DFT results

Cu12Sb4S13 in I-43m was studied in PBE+D3, where its cell volume V (58 atoms) equals 1063 Å³.
Ni2H in R-3m was studied in SevenNet-l3i5 (machine-learned potential), where its cell volume V (hexagonal axes, 9 atoms) equals 70.63 Å³ and its volume per atom equals 7.848 Å³.
Ir3 Ru1 Tm2 in P63/mmc, #194 was studied in r2SCAN, where its cell volume V (12 atoms) equals 207.8 Å³ and its volume per atom equals 17.32 Å³.
Ti4Ni3 in P6/mmm was studied in BEEF-vdW, where its cell volume V equals 97.63 Å³ and its number of formula units Z equals 1.
Within MACE-MPA-0 (machine-learned potential), NbAg in Pm-3m is found to have a cell volume V (2 atoms) of 36.74 Å³.
Within r2SCAN, Ti3GeN in Cmcm is found to have a cell volume V of 267.2 Å³ and a number of formula units Z of 4.
orthorhombic CsSnBr3 in Pnma was studied in AM05, where its cell volume V equals 763.6 Å³ and its number of formula units Z equals 4.
IrNiO4 in P2/c was studied in PBEsol (remark: doubtful), where its cell volume V equals 114.7 Å³, its number of atoms in the cell equals 12 and its volume per atom equals 9.562 Å³.